Calculated properties

cubic FeCrTa₂ [Fm-3m] by r²SCAN+rVV10 -> density of states within about 0.2 eV of the Fermi level 0.303 states/eV per atom, mean Fermi velocity 4.111 10⁵ m/s
K$_{3}$Bi(10$\bar{1}$0) on top of Cu$_{2}$HgSiTe$_{4}$(103) by r²SCAN+rVV10 -> work of separation 0.695 J/m², shortest distance across 2.64 Å, interface dipole -2.02 eV
Pm-3m AuZn(110) on Fm-3m NdS(100) by r²SCAN+rVV10 -> work of separation 1.46 J/m², shortest distance across 3.00 Å, contact potential 2.64 eV
Cu$_{2}$GePd [I$\bar{4}$m2] by r²SCAN -> theoretical band gap 0.0 eV
triclinic GaPSeS₃ [P1], V_Ga by r²SCAN with HSE06 band edges (remark: further charges may be stable) -> emission width at 300 K (hole capture at charge -2) 0.54 eV
BaBr$_{4}$Co [I4$_{1}$/amd] by r²SCAN+U+rVV10 -> electron density of states mass 13 m_e, effective density of conduction states at 300 K 1.2e+21 per cm³, distance to the next conduction band of its spin 0.00 eV, hole mass 12 m_e, hole density of states mass 8.0 m_e, effective density of valence states at 300 K 5.7e+20 per cm³
YScO$_{3}$/BiSc$_{0.75}$In$_{0.25}$O$_{3}$ interface grown on AgNbO$_{3}$(001) by a dielectric-dependent hybrid + SOC -> hole barrier from the first layer into the second -0.952 eV, theoretical first layer's gap 6.764 eV, theoretical second layer's gap 3.615 eV
Al(110) contact on Ba$_{3}$As$_{14}$(010) by r²SCAN+rVV10 with HSE06 band edges (remark: this method failed a lab check: a barrier's change between two metals on one substrate) -> electron barrier 0.725 eV, hole barrier 1.03 eV
C$_{4}$H$_{14}$Cl$_{4}$N$_{2}$Sn [P2$_{1}$/c] by r²SCAN+rVV10 -> mean Bader basin volume (N) 10.1 Å³, mean Bader basin volume (H) 6.0 Å³, mean Bader basin volume (Sn) 12.2 Å³, mean Bader basin volume (C) 9.0 Å³, mean Bader basin volume (Cl) 31.9 Å³
Ga$_{4}$V$_{2}$Y [I4/mmm] by r²SCAN -> states at the Fermi level 0.51 per eV per atom
Cs$_{5}$IO$_{6}$ [C2/m] by r²SCAN -> hole mass (at 3° from [101]) 2.8 m_e, hole mass (at 6° from [10−1]) 12 m_e, hole mass (along b) 19 m_e
Ce3Pm2HoN6 [C2/m] by HSE (remark: 4f moments left out) -> sizes of the largest moments within atomic spheres (Ce) 0.80 μB
anti-Ruddlesden-Popper OP$_{2}$Sr$_{4}$ [I4/mmm] by r²SCAN+rVV10 -> theoretical band gap 1.5 eV
GeLaSn [Cmcm] by r²SCAN -> unscreened plasma energy of free electrons 4.06 eV, least unscreened plasma energy over polarisations 1.47 eV, lowest plasmon 13.21 eV, sunlight absorbed by an opaque piece 46 %, daylight through a 10 nm film 32 %, width of hyperbolic range 0.00 eV
ScY$_{3}$ [P6$_{3}$/mmc] by r²SCAN -> density 4.12 g/cm³
Co$_{3}$LaSi$_{2}$ [P6/mmm] by r²SCAN -> nearest neighbours (Co–Si) 2.31 Å, nearest neighbours (La–Si) 3.09 Å
La$_{2}$Rh [Pnma] by r²SCAN -> unscreened plasma energy of free electrons 2.83 eV, least unscreened plasma energy over polarisations 2.69 eV, lowest plasmon 10.21 eV, sunlight absorbed by an opaque piece 46 %, daylight through a 10 nm film 24 %, width of hyperbolic range 0.00 eV
Br$_{2}$CeKTe [Cmcm] by r²SCAN+rVV10 -> electron mass (along c) 0.36 m_e, electron mass (along a) 0.37 m_e
GaNiRuZn [Pmmm] by r²SCAN -> elastic constant (C44) 71.3 GPa, elastic constant (C55) 125 GPa, elastic constant (C66) 136 GPa
AgMg$_{2}$Rh [Fm$\bar{3}$m] by r²SCAN -> states at the Fermi level 0.37 per eV per atom
(11$\bar{2}$0) AlCu$_{6}$Y$_{2}$ surface [P$\bar{3}$m1], 10.7 Å thick film by HSE (remark: doubtful: it includes the strain energy of another functional's geometry) -> surface energy 1.4 J/m2
Ga5N4P [Imm2] by PET-MAD-S 1.6 (machine-learned potential) -> elastic Debye temperature 556.7 K
Al$_{7}$Ca$_{3}$Zn$_{2}$ [R$\bar{3}$m] by r²SCAN -> nearest neighbours (Zn–Al) 2.63 Å, nearest neighbours (Al–Al) 2.75 Å, nearest neighbours (Ca–Al) 3.23 Å, nearest neighbours (Ca–Zn) 3.24 Å
CdCs$_{2}$GeTe$_{4}$ [Pca2$_{1}$], temperature: 300 by r²SCAN+rVV10 -> share of the heat-carrying phonons' scattering that is by four-phonon collisions at 300 K by the Boltzmann equation in r2SCAN 21.6 %, free path beyond which half of the heat is carried at 300 K by the Boltzmann equation in r2SCAN 8.3 nm